| Formula | System | Functional | ε(+/0) − Ev [eV] | ε(0/−) − Ev [eV] | ε(−/3−) − Ev [eV] |
|---|---|---|---|---|---|
| m-HfO2 | (Sn_Hf–Lu_Hf) defect complex | PBE0 | 0.65 | 0.94 | 5.14 |